Calculated properties

| formula | space group | method | result |
|---|---|---|---|
| ordered Ga$_{0.4}$Al$_{0.6}$As | Cm, #8 | GFN1-xTB (tight binding) | unit cell volume 451.9 Å³; number of atoms in the cell 20; volume per atom 22.59 Å³ |
| Al$_{3}$NAs$_{2}$ | P3m1, #156 | DFT-HSE06 | cell volume 220.0 Å³; number of formula units Z 2 |